BiIn2Ni6Sb (space group Pmm2, orthorhombic) by PBEsol => unit cell volume 155.4 Å³, number of formula units Z 1
PtSi (space group F-43m) by MACE-MPA-0 (machine-learned potential) => unit cell volume 157.8 Å³, number of formula units Z 4
V2W3N5 (space group P-6m2) by SCAN => unit cell volume 95.21 Å³, number of formula units Z 1
C4H20FO4P (space group I41/a, tetragonal) by r2SCAN+rVV10 => unit cell volume (120 atoms) 907.2 Å³